{"formula": "Zr5Si2Sb2", "sg": "Cmce", "xc": "r²SCAN", "magnetic moment per formula unit [μB]": 0.00}
{"formula": "rhombohedral CsTi3SnBi3", "sg": "#166", "xc": "r2SCAN+rVV10", "net magnetic moment [μB/formula unit]": 0.00}